{"compound": "Na3AsSO3·7H2O", "space_group": "P21", "method": "r2SCAN meta-GGA", "per-atom electron population of the occupied O(2p) states": 5.0, "band center ε_2p − E_VBM of occupied O states [eV]": -3.41, "per-atom electron population of the occupied S(3p) states": 4.8, "band center ε_3p − E_VBM of occupied S states [eV]": -0.70}
{"compound": "Ba2Au4Ga3Sb", "space_group": "P-4m2", "method": "r2SCAN meta-GGA", "mean Bader effective charge Q_B of Ba [e]": 1.33, "mean Bader effective charge Q_B of Au [e]": -0.91, "mean Bader effective charge Q_B of Ga [e]": 0.34, "mean Bader effective charge Q_B of Sb [e]": -0.03}
{"compound": "CuNpSe2", "space_group": "P2_1/c", "method": "r2SCAN meta-GGA", "J_s [T]": 0.52}
{"compound": "VPd12", "space_group": "Im-3", "method": "r2SCAN meta-GGA", "heat of formation [eV atom⁻¹]": -0.04}